Compound & Theory & Unit-cell volume (Z = 8) [Å³] & Volume per atom [Å³] \\
\hline
C54 TiGe2 & LDA & 363.4 & 15.14 \\